C3VZr2 in I4/mmm, #139 was studied in DFT-r2SCAN, where its cell volume V (12 atoms) equals 141.6 Å³ and its volume per atom equals 11.80 Å³.

SrSc2TiS6 in C2/m was studied in r2SCAN+rVV10, where its volume of the unit cell (20 atoms) equals 476.2 Å³.

LiNiVO4 (lithium nickel vanadate) in Cmcm, #63 was studied in r2SCAN+U, where its unit cell volume equals 293.2 Å³ and its number of formula units Z equals 4.

Within DFT-r2SCAN, B2BaPt6 in P6/mmm, #191 is found to have a unit-cell volume (Z = 1) of 155.7 Å³.

NdO3Rh in Cmcm, #63 was studied in DFT-r2SCAN, where its unit cell volume equals 238.4 Å³, its number of atoms in the cell equals 20 and its volume per atom equals 11.92 Å³.

Within DFT-PBEsol, Al3GaLi4O8 in C2, #5 is found to have a conventional cell volume of 345.3 Å³ and a number of atoms in the cell of 32.

cubic dicopper selenide was studied in PET-OMAD-S (machine-learned potential), where its unit cell volume equals 186.8 Å³, its number of atoms in the cell equals 12 and its volume per atom equals 15.57 Å³.

Cd2Te5Zn3 in I-4m2, #119 was studied in r2SCAN+SOC, where its volume of the unit cell equals 623.0 Å³ and its number of formula units Z equals 2.

C4GePb3Si4Sn4 in C2, #5 was studied in DFT-PBEsol (remark: doubtful: it relaxed to a cell whose proportions differ from the given one's by over 8%), where its cell volume V (Z = 2) equals 639.7 Å³ and its volume per atom equals 19.99 Å³.

BaCdTe2 in I-42d, #122 was studied in r2SCAN+rVV10, where its unit cell volume (Z = 4) equals 591.4 Å³.

Within DFT-HSE06, CoGa5LaNi in Imm2, #44 is found to have a volume of the unit cell of 269.8 Å³ and a number of formula units Z of 2.

Within DFT-PBE, Fe2In9Nd in P6/mmm, #191 is found to have a cell volume of 279.2 Å³ and a number of formula units Z of 1.

Within MACE-MPA-0 (machine-learned potential), Ni2Si (dinickel silicide) in P-62m, #189 is found to have a conventional cell volume of 99.08 Å³, a number of formula units Z of 3 and a volume per atom of 11.01 Å³.

Within r2SCAN+D4, C16H8N4Se in P21, #4 is found to have a unit cell volume (58 atoms) of 608.4 Å³.

Within RPBE, hcp Mg in P63/mmc is found to have a volume of the conventional unit cell of 47.08 Å³, a number of atoms in the cell of 2 and a volume per atom of 23.54 Å³.

TmVO4 in I41/a was studied in DFT-r2SCAN, where its volume of the conventional unit cell equals 272.2 Å³ and its number of formula units Z equals 4.

Within MACE-MPA-0 (machine-learned potential), cristobalite-like boron arsenate is found to have a volume of the unit cell of 148.0 Å³, a number of atoms in the cell of 12 and a volume per atom of 12.33 Å³.

Al2F4Se in P2/m, #10 was studied in r2SCAN+rVV10, where its cell volume V (Z = 8) equals 833.8 Å³.

Within SevenNet-l3i5 (machine-learned potential), BaCaHf2O6 in Pmm2 is found to have a unit cell volume of 144.6 Å³ and a number of formula units Z of 1.

Within SevenNet-0 (machine-learned potential), Co6Cr3GaIn2 in Immm, #71 is found to have a unit cell volume (Z = 2) of 306.8 Å³.

Within BEEF-vdW, BiCdZr in P4/nmm, #129 is found to have a cell volume (Z = 2) of 157.5 Å³.

Within DFT-PBE, Fe5GeSi2 in Pbam, #55 is found to have a unit cell volume (16 atoms) of 179.4 Å³.

Co2FePt in Pmmm, #47 was studied in EAM (force field), where its cell volume V equals 47.25 Å³, its number of formula units Z equals 1 and its volume per atom equals 11.81 Å³.

Ba7O64Se8SnV16 in Pm, #6 was studied in DFT-r2SCAN, where its volume of the unit cell (Z = 1) equals 1350 Å³ and its volume per atom equals 14.06 Å³.

CdO2S2Sr2Zn in Cm, #8 was studied in BEEF-vdW, where its unit cell volume equals 348.7 Å³, its number of atoms in the cell equals 16 and its volume per atom equals 21.80 Å³.

Within DFT-r2SCAN, Ta4NbOs3 in Pmmm is found to have a unit cell volume of 130.5 Å³ and a number of formula units Z of 1.

Within DFT-PBE, PtNiSi2 in Pm is found to have a unit cell volume of 222.8 Å³ and a number of atoms in the cell of 16.

MgO5TiZr in Amm2, #38 was studied in DFT-r2SCAN, where its cell volume V (Z = 4) equals 398.1 Å³.

rock-salt aluminum monophosphide was studied in DFT-PBEsol, where its cell volume (Z = 4) equals 127.6 Å³.

Within DFT-PBEsol, CaInTl2 in P4/mmm, #123 is found to have a cell volume (Z = 1) of 105.4 Å³ and a volume per atom of 26.36 Å³.

Within r2SCAN+rVV10, FeWO4Cl in P4/nmm (remark: not the ground state) is found to have a unit cell volume (14 atoms) of 234.1 Å³ and a volume per atom of 16.72 Å³.

As2CaZn2 in P-3m1, #164 was studied in r2SCAN+rVV10, where its conventional cell volume (5 atoms) equals 102.7 Å³.